DFT results

Task: estimate the r²SCAN with HSE06 band edges result for Nd at the Ba position in Ba2Ge (barium germanide) [Pnma] (4c lattice site at (0.15, 0.25, 0.58) in reduced coordinates) (remark: further charges may be stable; 4f levels left out).
Answer: (+1/0) donor level above the valence band 0.31 eV and (+1/0) donor level below the conduction band 0.00 eV

Task: estimate the r²SCAN with HSE06 band edges result for H in an interstitial position in marcasite iron ditelluride (at the chemical potential limit most favorable to the defect).
Answer: defect formation enthalpy with the Fermi energy at midgap 1.79 eV

Task: estimate the r²SCAN+D3(BJ)+SOC result for ordered InAs0.6Sb0.4 [R3m].
Answer: volume 30.7 Å³ per atom

Q: What does r²SCAN give for YNi5Si2 (yttrium nickel silicide) [Immm]?
A: The ħω_p (intraband, unscreened) is 3.36 eV, the minimum Drude plasma frequency over polarization directions is 2.93 eV, the lowest plasmon energy ħω_pl is 17.92 eV, the plasmonic FOM (−Re ε/Im ε) at 633 nm is 0.43, the fraction of incident sunlight absorbed by an opaque specimen is 38 % and the daylight transmission at 10 nm thickness is 29 %.

Task: estimate the PET-OMat-S (machine-learned potential) result for CaMg6Sc [P-6m2].
Answer: lowest optical-branch frequency at the BZ center (negative for an imaginary mode) 88.07 1/cm

Task: estimate the r²SCAN result for Gd3CuSiS7 [P63].
Answer: valence-band hole effective mass within the ab plane 1.3 m_e and mh* along c 5.0 m_e

Q: What does phonons alone in r²SCAN, at 300 K give for Sc2Zr3N4 (scandium zirconium nitride) [C2/m]?
A: The electronic mean free path ℓ at T = 300 K calculated with r²SCAN is 5.9 nm.

Q: What does r²SCAN+rVV10 give for Cs1 H2 Te1 [Cmcm]?
A: The main component Vzz of the EFG tensor at Cs is 6.01 ×10²¹ V/m², the quadrupole asymmetry parameter for cesium is 0.72, the magnitude of the Cs quadrupole coupling constant is 0.498 MHz, the highest Cs NQR frequency is 0.101 MHz, the main component Vzz of the EFG tensor at H is 3.18 ×10²¹ V/m² and the quadrupole asymmetry parameter for hydrogen is 0.04.

Task: estimate the r²SCAN+U result for K2Mn3F8 (potassium manganese fluoride) [C2/m].
Answer: electron effective mass m* along a direction tilted 4° from the reciprocal axis a* 0.63 m_e and electron mass transverse to that direction 0.56 m_e

Task: estimate the r²SCAN result for intermetallic GaSn [Cmcm].
Answer: interband imaginary permittivity ε″ at 3 eV 7.0 and interband imaginary permittivity ε″ at 5 eV 2.5

Task: estimate the r²SCAN result for Ba5Sc6O14 (barium scandium oxide) [Cmc21].
Answer: average Bader volume of Ba 25.7 Å^3, average Bader volume of Sc 10.2 Å^3 and average Bader volume of O 19.3 Å^3

Q: What does HSE03 give for neutral C in an interstitial position in ordered NbW0.5Mo0.5 [P4/mmm] (cell size N_atoms = 32)?
A: The near-Fermi-level density of states (DOS, window half-width ≈ 0.4 eV) is 0.549 states/eV per atom.

Q: What does r²SCAN shifted to the HSE06 gap give for KMgCl3·6H2O [C2/c]?
A: The photon energy hν at the 1 per micron onset of direct absorption is 6.82 eV, the theoretical absorption onset energy minus bandgap is 0.06 eV, the photon energy hν at the 10 per micron onset of direct absorption is 7.38 eV, the absorption coefficient at 589 nm from direct transitions is 0.00 per μm and the maximum theoretical PV efficiency for a 0.5-micrometer-thick absorber (direct absorption only) is 0.0 %.

Task: estimate the r²SCAN+rVV10 result for the 119Sn Mössbauer spectrum of Cr2SnTe4 (chromium tin telluride) [Fd-3m].
Answer: δIS (Sn, rel. to CaSnO3 or SnO2) 3.02 mm/s and quadrupole splitting (QS) at the Sn site 0.00 mm/s

Task: estimate the r²SCAN+rVV10 result for C3H9N9O [P21].
Answer: formation energy -0.25 eV atom⁻¹

Task: estimate the r²SCAN result for BaRh4Se8 (barium rhodium selenide) [C2/m].
Answer: theoretical lowest direct bandgap 0.81 eV

Task: estimate the HSEsol result for Sn2Ge2SSe3 [R3m].
Answer: theoretical Eg (direct) 0.385 eV

Task: estimate the MACE-MPA-0 (machine-learned potential) result for LaPtAlGe (lanthanum platinum aluminum germanide) [Cmcm].
Answer: volume 21.4 Å³ per atom

Task: estimate the HSE result for Rb2CuScBr6 (rubidium copper scandium bromide) [Fm-3m].
Answer: theoretical band-gap energy 3.50 eV

Q: What does r²SCAN+rVV10 give for CmTeCl [P4/nmm]?
A: The E above hull is 0.0 meV atom⁻¹, the cohesive energy (E_coh) is 4.70 eV atom⁻¹, the density is 8.63 g/cm^3, the total moment μ_tot is 7 μB per formula unit and the SOC-corrected formation energy is -2.013 eV atom⁻¹.

Task: estimate the r²SCAN+U+rVV10 shifted to the HSE06 gap result for fluckite CaMn(HAsO4)2·2H2O.
Answer: photon energy hν at the 1 per micron onset of direct absorption 5.22 eV, theoretical absorption onset energy minus bandgap 1.07 eV, photon energy hν at the 10 per micron onset of direct absorption 6.76 eV, absorption coefficient at 589 nm from direct transitions 0.00 per μm and maximum theoretical PV efficiency for a 0.5-micrometer-thick absorber (direct absorption only) 0.0 %

Task: estimate the r²SCAN result for Na2Rh2GeS6 [C2/m].
Answer: energy separation between the two highest valence bands 0.01 eV

Task: estimate the r²SCAN+U result for O7 P2 V1 [P-1].
Answer: electron effective mass along a direction 11° from the reciprocal axis c* 7.6 m_e and effective mass of electrons at an angle of 10° to the crystallographic b axis 31 m_e

Task: estimate the r²SCAN+rVV10 result for Ba1 Ca1 O1 Sb2 Sr2 [I4mm].
Answer: volume 30.8 Å³ per atom

Q: What does r²SCAN give for intermetallic Y4HfIn5 [P4/mmm]?
A: The main component Vzz of the EFG tensor at Hf is 0.79 ×10²¹ V/m², the quadrupole asymmetry parameter for hafnium is 0.00, the magnitude of the Hf quadrupole coupling constant is 64.0 MHz and the highest Hf NQR frequency is 13.7 MHz.

Q: What does r²SCAN give for TaPtGe (tantalum platinum germanide) [P21/m]?
A: The unit-cell edge length a is 4.259 Å, the lattice constant b is 3.518 Å, the unit cell dimension c is 6.593 Å, the density is 15.35 g/cm^3, the mean nearest-neighbour distance is 2.566 Å and the average nearest-neighbor distance around Ge (CN = 11) is 2.824 Å.

Q: What does r²SCAN give for V3Fe [Pm-3n]?
A: The formation energy is -0.07 eV atom⁻¹.

Q: What does r²SCAN give for Ni2CoTe2 (nickel cobalt telluride) [Ibam]?
A: The interband imaginary permittivity ε″ at 3 eV is 10 and the interband imaginary permittivity ε″ at 5 eV is 9.1.

Q: What does r²SCAN with HSE06 band edges give for the O vacancy in B21 Cs1 Na8 O36 [I-4] (Wyckoff site 8g, x = 0.1, y = 0.79, z = 0.96, growth conditions minimizing the defect's E_form) (remark: further charges may be stable)?
A: The defect formation enthalpy with the Fermi energy at midgap is 0.55 eV.

Q: What does r²SCAN give for intermetallic Hf2VCo3 [R-3m]?
A: The interband imaginary permittivity ε″ at 0.5 eV is 49, the interband imaginary permittivity ε″ at 0.75 eV is 45, the interband imaginary permittivity ε″ at 1 eV is 43, the interband imaginary permittivity ε″ at 1.25 eV is 38, the interband imaginary permittivity ε″ at 1.5 eV is 32 and the interband imaginary permittivity ε″ at 2 eV is 29.

Task: estimate the PET-MAD-S 1.6 (machine-learned potential) result for ordered ZrIn0.5Al0.5 [P4/mmm].
Answer: bulk modulus 93 GPa

Q: What does r²SCAN give for S4 Sb1 Sc5 [Immm]?
A: The main component Vzz of the EFG tensor at Sb is -7.19 ×10²¹ V/m², the quadrupole asymmetry parameter for antimony is 0.45, the magnitude of the Sb quadrupole coupling constant is 94.4 MHz and the highest Sb NQR frequency is 27.3 MHz.